DFT-HSE06 run on MgNiP in P-6m2 finished: unit cell volume (Z = 1) = 43.53 Å³, volume per atom = 14.51 Å³
DFT (LDA) run on α-SnO in P4/nmm finished: unit cell volume (Z = 2) = 66.55 Å³
DFT-r2SCAN run on Tl2CeNpO6 in Fm-3m finished: unit cell volume = 650.4 Å³, number of formula units Z = 4, volume per atom = 16.26 Å³
DFT-r2SCAN run on Mo2TaNbC4 in Pmm2 finished: conventional cell volume = 86.16 Å³, number of atoms in the cell = 8
MACE-MPA-0 (machine-learned potential) run on Sr4MgAg in P4/mmm finished: cell volume V = 244.7 Å³, number of formula units Z = 1
MACE-MPA-0 (machine-learned potential) run on HfTi2O6 in C2 finished: unit cell volume (Z = 2) = 371.5 Å³
r2SCAN+rVV10 run on MgSc2N in P63/mmc finished: unit cell volume = 141.8 Å³, number of formula units Z = 2, volume per atom = 17.72 Å³
r2SCAN+rVV10 run on Zr4In2C3Bi2 in P-3m1 finished: unit-cell volume = 218.5 Å³, number of formula units Z = 1, volume per atom = 19.86 Å³
DFT-r2SCAN run on RuAl2 in I4/mmm finished: volume of the conventional unit cell = 82.14 Å³, number of atoms in the cell = 6
DFT-r2SCAN run on CaPd2Cd in Cmcm finished: volume of the unit cell = 324.6 Å³, number of formula units Z = 4, volume per atom = 20.29 Å³
DFT-r2SCAN run on Ag3TaTe4 in P-43m finished: cell volume = 268.0 Å³, number of atoms in the cell = 8
DFT-HSE06 run on Cu6TaNbSe8 in F-43m finished: conventional cell volume = 1521 Å³, number of atoms in the cell = 64, volume per atom = 23.77 Å³
DFT-PBEsol run on RhNiAl2 in Fm-3m finished: unit cell volume = 200.9 Å³, number of atoms in the cell = 16
DFT (LDA) run on ZnO in P42/mnm finished: conventional cell volume = 94.80 Å³, number of atoms in the cell = 8
DFT (LDA) run on D022 TaAl3 in I4/mmm finished: volume of the conventional unit cell = 121.9 Å³, number of formula units Z = 2
DFT-r2SCAN run on Cr2GaGe in P4/nmm finished: conventional cell volume = 1226 Å³, number of atoms in the cell = 80
DFT-HSE06 run on WPS5 in C2/c finished: unit cell volume (Z = 4) = 602.9 Å³, volume per atom = 21.53 Å³
vdW-DF-cx run on KTlZn2As2 in P-3m1 finished: unit-cell volume = 153.4 Å³, number of formula units Z = 1
DFT-PBEsol run on NaAsF6 in Fm-3m finished: volume of the conventional unit cell (Z = 4) = 532.0 Å³
DFT-PBE run on Ca2SrPBi in P4/mmm finished: conventional cell volume (5 atoms) = 163.2 Å³, volume per atom = 32.64 Å³
r2SCAN+U run on MgV2O6 in C2/c finished: unit cell volume (36 atoms) = 486.0 Å³, volume per atom = 13.50 Å³
DFT-PBEsol run on Pb4GeS2Se3 in R3m finished: unit-cell volume (hexagonal axes, 30 atoms) = 776.0 Å³
r2SCANh run on ferroelectric LiTaO3 finished: unit cell volume (hexagonal axes, 30 atoms) = 313.2 Å³
MACE-MPA-0 (machine-learned potential) run on MnGaSe2I in P2/m (remark: not the ground state) finished: conventional cell volume = 137.7 Å³, number of formula units Z = 1
r2SCAN+D4 run on Pt2TeBr2 in I-4m2 finished: unit-cell volume = 268.0 Å³, number of atoms in the cell = 10
DFT-r2SCAN run on simple cubic Sn finished: unit cell volume (1 atom) = 28.56 Å³, volume per atom = 28.56 Å³
HSEsol run on HgSiS2F6 in P-1 finished: unit cell volume = 149.8 Å³, number of atoms in the cell = 10
r2SCAN+U run on Li3Mn4O8 in P2 finished: cell volume = 282.0 Å³, number of formula units Z = 2
DFT-PBE run on wurtzite MgSe in P63mc finished: conventional cell volume = 107.6 Å³, number of formula units Z = 2
MACE-MPA-0 (machine-learned potential) run on TiAuGa2 in P4/mmm finished: unit cell volume (4 atoms) = 64.33 Å³
DFT-r2SCAN run on Al4Si3O12 in C2/c finished: unit-cell volume = 701.5 Å³, number of formula units Z = 4, volume per atom = 9.230 Å³
DFT-r2SCAN run on HfTiTaN3 in P3m1 finished: conventional cell volume = 63.51 Å³, number of atoms in the cell = 6, volume per atom = 10.59 Å³